Computed values

InC3Te (R-3m) (temperature: 300) was studied in r2SCAN+rVV10, where its Γ_4ph/Γ_total of heat-carrying phonons at 300 K (r2SCAN, BTE) equals 7.0 % and its mean free path above which phonons carry half of the heat at 300 K (Boltzmann transport, r²SCAN) equals 143.2 nm.
Within r2SCAN, MoBO3 (R-3c) (temperature: 300) is found to have a Γ_4ph/Γ_total of heat-carrying phonons at 300 K (r2SCAN, BTE) of 3.2 % and a mean free path above which phonons carry half of the heat at 300 K (Boltzmann transport, r²SCAN) of 79.7 nm.
ScBO3 (P21/c) (temperature: 300) was studied in r2SCAN, where its Γ_4ph/Γ_total of heat-carrying phonons at 300 K (r2SCAN, BTE) equals 16.2 % and its mean free path above which phonons carry half of the heat at 300 K (Boltzmann transport, r²SCAN) equals 4.2 nm.